With MACE-MPA-0 (machine-learned potential), we obtain for YbBi2O4I (space group P4/mmm) a cell volume V of 156.5 Å³ and a number of atoms in the cell of 8.
With vdW-DF2, we obtain for BaSr3Pt4Ni4 (space group Pmm2) a cell volume V of 252.5 Å³ and a number of formula units Z of 1.
Calculations on MnCr2CoGe2 (space group No. 156) with PBEsol (remark: not the ground state) yield a cell volume V of 71.93 Å³, a number of formula units Z of 1 and a volume per atom of 11.99 Å³.
With optB88-vdW, we obtain for AgTlTe (space group No. 62) a cell volume V of 357.3 Å³ and a number of formula units Z of 4.
With r2SCAN, we obtain for VReCoPt (space group No. 10) a cell volume V (4 atoms) of 52.37 Å³ and a volume per atom of 13.09 Å³.
Calculations on Ti2S3Te (space group No. 156) with HSE06+D3(BJ) yield a cell volume V of 116.9 Å³ and a number of formula units Z of 1.
Calculations on Nb (space group Im-3m) with PBEsol yield a cell volume V (2 atoms) of 35.16 Å³ and a volume per atom of 17.58 Å³.
With PBEsol, we obtain for Tl2HgSnTe4 (space group No. 121) a cell volume V (16 atoms) of 497.8 Å³ and a volume per atom of 31.11 Å³.
With MACE-MPA-0 (machine-learned potential), we obtain for In4GaN4As (space group I-4m2) a cell volume V (20 atoms) of 343.8 Å³.
With HSE06+D3, we obtain for WMoSe2S2 (space group No. 36) a cell volume V of 467.5 Å³ and a number of formula units Z of 4.
Calculations on Y4Ge2Br3Cl (space group No. 8) with rVV10 yield a cell volume V of 572.3 Å³ and a number of formula units Z of 2.
With r2SCAN, we obtain for Cs3PdF6 (space group No. 128) a cell volume V (Z = 2) of 431.8 Å³.